{"formula": "Co2Al3", "sg": "P-3m1", "xc": "PBEsol+DMFT", "γ [mJ/(mol K²)]": 13.350}
{"formula": "Cr4SbP7", "sg": "P1", "case": "at 5 GPa", "xc": "PBEsol+DMFT", "γ [mJ/(mol K²)]": 13.22}
{"formula": "Zr2Co2Sn", "sg": "Cmmm", "xc": "PBEsol+DMFT", "γ [mJ/(mol K²)]": 10.830}
{"formula": "diiron boride (Fe2B)", "sg": "I4/mcm", "xc": "PBEsol+DMFT", "γ [mJ/(mol K²)]": 35.40, "experimental value": "Sommerfeld coefficient 10.641 mJ/(mol K²)"}
{"formula": "La4Fe2Zn2BC", "sg": "I4/mmm", "xc": "PBEsol+DMFT", "γ [mJ/(mol K²)]": 27.01}
{"formula": "VMo2", "sg": "I4/mmm", "xc": "PBEsol+DMFT", "γ [mJ/(mol K²)]": 4.254}
{"formula": "Hf3Ru3BP2", "sg": "P-62m", "xc": "PBEsol+DMFT", "γ [mJ/(mol K²)]": 8.451}
{"formula": "GdTi2Ir2", "sg": "Fmmm", "xc": "PBEsol+DMFT", "γ [mJ/(mol K²)]": 12.645}